Computed values

[PET-OMAD-S (machine-learned potential)] Cu2InAlTe2Se2 (P1, triclinic): lowest optical phonon frequency at Γ (imaginary shown as negative) = 53.01 1/cm
[PBEsol] KErTe2 (R-3m, rhombohedral): lowest optical phonon frequency at Γ (imaginary shown as negative) = 87.91 1/cm